Compound & Symmetry & Functional & Result \\
\hline
Pd4SO3 & I-42m, #121 & PET-OMAD-S (machine-learned potential) & conventional cell volume (16 atoms) 217.4 Å³ \\
Ca2PCl & C2/c, #15 & r²SCAN+rVV10 & conventional cell volume 791.4 Å³; number of atoms in the cell 32 \\
sodium fluoride (NaF) & P6_3/mmc, #194 & r2SCAN & conventional cell volume 48.68 Å³; number of formula units Z 2; volume per atom 12.17 Å³ \\
monoclinic rubidium tantalate & - & r²SCAN+rVV10 & conventional cell volume 656.4 Å³; number of atoms in the cell 40 \\
Y6Al2O & Fm-3m & PET-OMAD-S (machine-learned potential) & conventional cell volume 848.8 Å³; number of atoms in the cell 36 \\
gamma-tin(IV) nitride & - & PET-OMat-S (machine-learned potential) & conventional cell volume 763.2 Å³; number of formula units Z 8 \\
potassium niobium selenide KNbSe3 & R3m, #160 & r2SCAN & conventional cell volume (hexagonal axes, 15 atoms) 415.4 Å³; volume per atom 27.69 Å³ \\
Ge3S2Se4 & P3m1, #156 & PBE+D3(BJ) & conventional cell volume 191.7 Å³; number of formula units Z 1; volume per atom 21.30 Å³ \\
ordered FeGa0.5Al0.5 & I4/mmm, #139 & r2SCAN & conventional cell volume 102.9 Å³; number of atoms in the cell 8 \\
Al5Si5C5N4 & P3m1, #156 & r2SCAN & conventional cell volume (19 atoms) 208.0 Å³; volume per atom 10.95 Å³ \\
Al5GaAs5Sb & P3m1, #156 & GFN1-xTB (tight binding) & conventional cell volume 272.8 Å³; number of atoms in the cell 12 \\
ordered Ge0.5Sn2.5C & Pmm2, #25 & HSE06 & conventional cell volume 182.5 Å³; number of atoms in the cell 8 \\
indium gallium selenide InGa3Se4 & P3m1, #156 & PET-MAD-S 1.6+D3(BJ) (machine-learned potential) & conventional cell volume 408.1 Å³; number of formula units Z 2; volume per atom 25.50 Å³ \\
tetragonal spinel iron(II) chromite & - & r2SCAN & conventional cell volume (28 atoms) 290.9 Å³ \\
Nb2ZrCN2 & P-3m1, #164 & PET-OMat-S (machine-learned potential) & conventional cell volume (Z = 1) 69.41 Å³; volume per atom 11.57 Å³ \\
CaCdAsF & P4/nmm & r²SCAN+rVV10 & conventional cell volume (8 atoms) 152.1 Å³ \\